DFT results

## BaSn2S4 (Pnma), (100) surface, ending in Ba over 2 S
r2SCAN+rVV10 results
tensile surface stress averaged over directions: -0.9 N/m